Computed values

amorphous W77N18Si5
functional: r2SCAN
remark: a learned potential made the glass; some cells are partly ordered; this method failed its lab check
total thermal conductivity (100 K): 1.89 W/(m K)
total thermal conductivity (150 K): 2.66 W/(m K)
total thermal conductivity (200 K): 3.40 W/(m K)
total thermal conductivity (250 K): 4.12 W/(m K)
total thermal conductivity (400 K): 6.26 W/(m K)
total thermal conductivity (500 K): 7.69 W/(m K)